Computed values

[DFT-r2SCAN] Ir8CoCr2 (space group C2/m): largest sphere-integrated spin magnetic moment = 2.39 Bohr magnetons
[DFT-r2SCAN] Fe6ScP4 (space group P-6m2): largest sphere-integrated spin magnetic moment = 2.24 Bohr magnetons
[r2SCAN+U+rVV10] MoCs2Br4Cl2 (space group C2/m): largest sphere-integrated spin magnetic moment = 1.48 Bohr magnetons
[DFT-r2SCAN] Zn2MnSc3 (space group P4/mmm): largest sphere-integrated spin magnetic moment = 3.87 Bohr magnetons
[r2SCAN+U] MnP2O7 (space group P-1): largest sphere-integrated spin magnetic moment = 2.58 Bohr magnetons
[r2SCAN+U] TiSc2NiO6 (space group R3): largest sphere-integrated spin magnetic moment = 1.69 Bohr magnetons
[DFT-r2SCAN] ordered MnAs0.25P0.75 (space group Pmm2): largest sphere-integrated spin magnetic moment = 3.26 Bohr magnetons, energy difference E_non-AM − EAM between the most stable non-altermagnetic and altermagnetic orders = -24 meV per magnetic atom
[r2SCAN+U] Mn3Tl2O8 (space group C2/m): largest sphere-integrated spin magnetic moment = 3.31 Bohr magnetons
[DFT-r2SCAN] RuTlTeO6 (space group P312): largest sphere-integrated spin magnetic moment = 1.50 Bohr magnetons
[DFT-r2SCAN] W5CrIr6 (space group Immm): largest sphere-integrated spin magnetic moment = 2.07 Bohr magnetons
[DFT-r2SCAN] Zr2FeIr3 (space group R-3m): largest sphere-integrated spin magnetic moment = 2.91 Bohr magnetons
[DFT-r2SCAN] PtTiHf2N (space group P4/mmm): largest sphere-integrated spin magnetic moment = 0.19 Bohr magnetons
[r2SCAN+U] CrAuO4 (space group P2_1/m): largest sphere-integrated spin magnetic moment = 0.13 Bohr magnetons
[DFT-r2SCAN] Y4Zn2S (space group C2/m): largest sphere-integrated spin magnetic moment = 0.07 Bohr magnetons
[r2SCAN+U] Cu3K2As4O12 (space group C2/m): largest sphere-integrated spin magnetic moment = 0.72 Bohr magnetons
[DFT-r2SCAN] FeK2IO6 (space group Fm-3m): largest sphere-integrated spin magnetic moment = 3.86 Bohr magnetons
[DFT-r2SCAN] Fe4Al13 (space group C2/m): largest sphere-integrated spin magnetic moment = 1.24 Bohr magnetons
[DFT-r2SCAN] Na6(PF6)F6 (space group P-1): largest sphere-integrated spin magnetic moment = 0.43 Bohr magnetons
[DFT-r2SCAN] Cr5B6 (space group Cmmm): largest sphere-integrated spin magnetic moment = 1.48 Bohr magnetons
[DFT-r2SCAN] Cr5RhIr6 (space group Immm): largest sphere-integrated spin magnetic moment = 2.63 Bohr magnetons
[DFT-r2SCAN] Pd6MnSb (space group P4/mmm): largest sphere-integrated spin magnetic moment = 4.27 Bohr magnetons
[DFT-r2SCAN] Ga3U (space group Pm-3m): largest sphere-integrated spin magnetic moment = 2.22 Bohr magnetons; vs experiment: ordered moment = 0.82 μB (AuCu3 type, for U)
[r2SCAN+U+rVV10] CuAl2Br8 (space group C2/m): largest sphere-integrated spin magnetic moment = 0.48 Bohr magnetons
[r2SCAN+U] V2Sr3O6 (space group P-1): largest sphere-integrated spin magnetic moment = 1.51 Bohr magnetons